Compound	Space group	Functional	E_f [eV per atom]
NbRuRhCu intermetallic	P4mm	GGA-PBE	-0.22
TlRaO2Br	P4mm	r²SCAN+rVV10	-1.61